With rev-vdW-DF2, we obtain for ScCu2AlO4 in No. 164 (remark: doubtful) a hole effective mass (harmonic mean over directions) of 1.156 mₑ. With rVV10, we obtain for NbReSe4 in No. 6 a hole effective mass (harmonic mean over directions) of 1.105 mₑ, an isotropic shear modulus μ (Hill approximation) of 29.54 GPa, a VRH Young's modulus of 73.90 GPa and a ν_H of 0.251. Calculations on ordered CsLiCdTe0.5Se1.5 in No. 5 with r2SCAN yield a hole effective mass (harmonic mean over directions) of 0.659 mₑ, a maximum phonon frequency at Γ (simulation cell) of 326.6 cm-1 and a ΔE_mix vs. I-4m2 CsLiCdTe2 and I-4m2 CsLiCdSe2 of 7.891 meV per atom. Calculations on PbMg2O3 in Immm with AM05 yield a hole effective mass (harmonic mean over directions) of 0.446 mₑ.